Task: estimate the HSE06 + spin-orbit coupling result for GeAs2Te4 (R-3m).
Answer: mh* in the heaviest direction 0.16 m₀, hole density-of-states effective mass 0.48 m₀ and effective density of states in the valence band at room temperature 8.3e+18 cm⁻³